In the lab, LiMnAlF6 (trigonal) shows a density of 3.45 g/cm³ (X-ray density). We ran r²SCAN+rVV10 on LiMnAlF6 (#150) and found that its mass density is 3.53 g/cm^3, its energy relative to the most stable decomposition products is -17 meV/atom and its cohesive energy Ec is 5.00 eV atom⁻¹.